[r²SCAN] TiNi austenite: unit cell volume (2 atoms) = 26.72 Å³
[PBEsol] Pd5Ti3 in P4/mmm: unit cell volume = 120.3 Å³, number of atoms in the cell = 8, volume per atom = 15.04 Å³
[PBEsol] Cu3ScY2O6 in C2/m: unit cell volume = 340.2 Å³, number of formula units Z = 2
[HSE06] BiCdInBr5Cl in P1: unit cell volume (Z = 1) = 330.4 Å³
[PET-OMAD-S (machine-learned potential)] Rh2Al2Sn in P-3m1: unit cell volume = 82.82 Å³, number of atoms in the cell = 5
[B3LYP] Be2C in Fm-3m: unit cell volume (Z = 4) = 80.52 Å³
[PBEsol] ScBiO3 in P4mm: unit cell volume = 71.23 Å³, number of formula units Z = 1
[r²SCAN] RuAgLaO4 in Pmc2_1: unit cell volume (14 atoms) = 204.5 Å³
[PBEsol] Rb5Cl3Br2 in Immm: unit cell volume (20 atoms) = 737.7 Å³
[r2SCAN+SOC] AlCuRhHf in F-43m: unit cell volume (Z = 4) = 242.1 Å³
[r²SCAN] CrMnS2 in C2/m: unit cell volume = 532.5 Å³, number of atoms in the cell = 32
[PBEsol] RuTlNaF6 in F-43m: unit cell volume (Z = 4) = 561.0 Å³, volume per atom = 15.58 Å³
[r²SCAN] rock-salt LaSe in Fm-3m: unit cell volume = 227.8 Å³, number of formula units Z = 4
[r²SCAN] HgTi5B8 in P-6m2: unit cell volume (Z = 2) = 279.4 Å³, volume per atom = 9.980 Å³
[r2SCAN+rVV10] KLiS·3H2O in R3: unit cell volume (hexagonal axes, Z = 3) = 432.0 Å³, volume per atom = 12.00 Å³
[GFN1-xTB (tight binding)] AlGaAs2 in Pm: unit cell volume = 91.20 Å³, number of formula units Z = 1
[PET-MAD-S 1.6 (machine-learned potential)] FrNiH in Cmcm: unit cell volume = 295.4 Å³, number of formula units Z = 4
[r2SCAN+rVV10] Sn2HgSbAs in Imma: unit cell volume = 641.8 Å³, number of formula units Z = 4
[PET-MAD-S 1.6+D3(BJ) (machine-learned potential)] PdCs2C2 in P-3m1: unit cell volume (5 atoms) = 143.5 Å³, volume per atom = 28.70 Å³
[SevenNet-0 (machine-learned potential)] Ag2Al7 in P-31m: unit cell volume = 150.0 Å³, number of atoms in the cell = 9
[r²SCAN] BePtTh in P-6m2: unit cell volume = 59.01 Å³, number of atoms in the cell = 3
[HSE06] Nb2Mg3O8 in C2/m: unit cell volume (Z = 2) = 305.9 Å³, volume per atom = 11.76 Å³
[LDA] YV2Ge2 in I4/mmm: unit cell volume = 164.2 Å³, number of atoms in the cell = 10, volume per atom = 16.42 Å³
[PET-OMat-S (machine-learned potential)] ScInN2 in P3m1: unit cell volume = 61.14 Å³, number of formula units Z = 1